Computed values

We ran HSE06 on Y2MgCrO6 [P-1] and found that its largest magnitude of the magnetisation integrated over one Cr-centred atomic sphere is 1.67 μ_B.

We ran HSE06 on Ba2CeUO6 [C2/m] and found that its largest magnitude of the magnetisation integrated over one Ce-centred atomic sphere is 0.94 μ_B and its largest magnitude of the magnetisation integrated over one U-centred atomic sphere is 0.89 μ_B.

When MnTi3(PO4)6 [R3] is calculated with HSE06, the largest magnitude of the magnetisation integrated over one Mn-centred atomic sphere is 2.53 μ_B and the largest magnitude of the magnetisation integrated over one O-centred atomic sphere is 0.25 μ_B.

We ran HSE06 on CaMnFeF6 [P42nm] and found that its largest magnitude of the magnetisation integrated over one Mn-centred atomic sphere is 4.26 μ_B and its largest magnitude of the magnetisation integrated over one Fe-centred atomic sphere is 3.48 μ_B.